DFT results

According to r2SCAN, orthorhombic V2Ta3B6 [Cmmm] has an optical absorption per unit volume of a small spherical particle in water between 400 and 700 nm of 14 μm²/μm³ and an optical absorption per unit volume of a small spherical particle in water between 700 and 1350 nm of 5.3 μm²/μm³.